Computed values

We ran AM05 on a neutral cesium monovacancy (VCs) (site 2 of 2) in Cs2BrClF2 in I4mm, tetragonal (30-atom cell) and found that its total spin magnetic moment of the cell is 0.994 μB and its maximum spin magnetic moment on a single atom is 0.100 μB. When a lithium atom occupying an aluminum lattice site (LiAl) in B3 AlAs (1 in 16) is calculated with DFT-PBEsol (remark: doubtful: the moment doesn't fit the electron count, so bands are partly filled on this k-mesh), the total spin magnetic moment of the cell is 0.889 μB and the maximum spin magnetic moment on a single atom is 0.053 μB. We ran DFT (r2SCAN) on a bismuth atom occupying a selenium lattice site (BiSe) in CsPSSe2 in Immm, orthorhombic (1 in 16) and found that its total spin magnetic moment of the cell is 1 μB and its maximum spin magnetic moment on a single atom is 0.284 μB. We ran r2SCAN+rVV10 on a rhenium atom occupying an antimony lattice site (ReSb) (next to 6 Se) in Sb2Se2Te in R3m, rhombohedral (12.5% Re) and found that its total spin magnetic moment of the cell is 2 μB and its maximum spin magnetic moment on a single atom is 1.239 μB.